Simulation summary

We ran DFT-PBEsol on Zn2ScAs2 (No. 164) and found that its unit cell volume is 92.41 Å³ and its number of atoms in the cell is 5. When Ba4Ge3O10 (No. 139) is calculated with DFT-PBEsol, the unit cell volume (Z = 2) is 442.7 Å³. We ran BEEF-vdW on Sr2AgZn (Pm) and found that its unit cell volume is 132.2 Å³, its number of atoms in the cell is 4 and its volume per atom is 33.06 Å³. We ran DFT-PBE on NbTi3N4 (Cmmm) and found that its unit cell volume (Z = 2) is 159.6 Å³.